Q: What does DFT (r2SCAN) give for yttrium iron boride (YFeB2) (Pnma)?
A: The volume of the conventional unit cell (Z = 4) is 189.3 Å³.

Task: estimate the rigid-ion Morse (force field) result for magnesium zinc oxide (MgZnO2) (P4/mmm).
Answer: volume of the conventional unit cell 37.16 Å³ and number of formula units Z 1

Task: estimate the Stillinger-Weber (force field) result for Cd4HgSe4Te (Imm2).
Answer: volume of the conventional unit cell 579.3 Å³ and number of formula units Z 2

Q: What does SG4 give for the Mg-Lu-Ag compound MgLuAg2 (P4/mmm)?
A: The volume of the conventional unit cell (4 atoms) is 79.48 Å³.

Task: estimate the PET-MAD-S 1.6 (machine-learned potential) result for cesium tin lead iodide (Cs4SnPb3I12) (Im-3m).
Answer: volume of the conventional unit cell (Z = 2) 2018 Å³ and volume per atom 50.44 Å³

Q: What does DFT (r2SCAN) give for hafnium titanium carbide (HfTi2C3) (Immm)?
A: The volume of the conventional unit cell (Z = 2) is 131.8 Å³.

Task: estimate the SevenNet-0 (machine-learned potential) result for C5CrSi3Ti (P3m1).
Answer: volume of the conventional unit cell 108.1 Å³ and number of atoms in the cell 10

Q: What does DFT-PBEsol give for CHf2N3SiZr3 (Imm2)?
A: The volume of the conventional unit cell is 264.1 Å³ and the number of formula units Z is 2.

Q: What does SevenNet-l3i5 (machine-learned potential) give for cubic lanthanum dihydride?
A: The volume of the conventional unit cell is 180.8 Å³, the number of formula units Z is 4 and the volume per atom is 15.07 Å³.

Task: estimate the r2SCAN+U result for nickel molybdenum oxide (Ni2MoO5) (Cc).
Answer: volume of the conventional unit cell (32 atoms) 345.0 Å³

Task: estimate the DFT (r2SCAN) result for scandium tantalum carbide (ScTa5C6) (C2/m).
Answer: volume of the conventional unit cell 269.3 Å³ and number of formula units Z 2

Task: estimate the DFT (r2SCAN) result for C2Mo2NTa (P-3m1).
Answer: volume of the conventional unit cell 63.36 Å³, number of formula units Z 1 and volume per atom 10.56 Å³